First-principles data

We ran r²SCAN on triclinic Cl2 O11 Pu2 Te4 (P-1) and found that its shortest Te–O bond length is 1.84 angstrom, its shortest Pu–O bond length is 2.15 angstrom and its shortest Te–Cl bond length is 2.79 angstrom.

When hexagonal LiAsF6·3H2O (P63mc) is calculated with r²SCAN+rVV10 and r²SCAN, the electron polaron coupling constant α is 5.19, the polaron binding energy E_pol (electron) is 324 meV, the conduction-band polaron mass is 4.1 m₀, the Fröhlich coupling constant α for holes is 16.5 and the effective LO phonon energy ħω_LO is 58 meV.

We ran r²SCAN+rVV10 on monoclinic K1 Li1 Pa1 S3 (P21/m) and found that its E_hull is 33 meV/atom, its energy of cohesion is 4.85 eV atom⁻¹, its mass per unit volume is 4.02 g cm⁻³ and its DFT+SOC formation energy is -1.738 eV atom⁻¹.

We ran r²SCAN on cubic Sn1 Zr3 (Pm-3m) and found that its mass per unit volume is 7.31 g cm⁻³, its energy relative to competing phases is 30 meV/atom, its energy of cohesion is 5.48 eV atom⁻¹ and its total DOS at the Fermi energy is 0.98 per eV per atom.

When tetragonal Ag1 Al1 Ge1 S4 (I-4) (uniaxial [001] strain of -2%) is calculated with GGA-PBEsol, the electron effective mass m* is 0.34 m₀.

We ran r²SCAN+rVV10 on monoclinic Ce2 Rb3 Te6 Y1 (C2/m) and found that its E_hull is 2 meV/atom, its energy of cohesion is 4.21 eV atom⁻¹, its mass per unit volume is 4.97 g cm⁻³ and its DFT+SOC formation energy is -1.653 eV atom⁻¹.

When trigonal Ag1 Sc1 Te2 (P3m1) is calculated with GGA-PBEsol, the ΔE_f is -0.7 eV atom⁻¹.

We ran HSE06 on monoclinic Al1 Ga1 In1 P4 Sb1 (Pm) and found that its electronic density of states near the Fermi level (within about 0.4 eV) is 0.083 states/eV per atom and its highest zone-center phonon frequency of the computed cell is 416.3 cm-1.

When rhombohedral N12 Np6 Pu1 (R-3) is calculated with HSE06, the calculated E_gap is 1.1 eV.

When N on O's site next to a vacancy of Ga in InGaZnO4 (P2/m) (an ordered alloy) is calculated with HSE06 (remark: the host may rearrange around N_O–v_Ga(0)), the (0/−3) charge transition level above the VBM is 2.84 eV and the (0/−3) charge transition level below the CBM is 0.15 eV.

When orthorhombic Ag1 La1 Pd1 (Pnma) is calculated with r²SCAN, the ρ × λ (worst axis) is 29.0 ×10⁻¹⁶ Ω m².

We ran r²SCAN on orthorhombic Mg1 N1 Sc2 (Cmcm) and found that its size of the N NMR quadrupolar coupling C_Q is 0.432 MHz and its highest pure quadrupole resonance frequency of nitrogen is 0.401 MHz.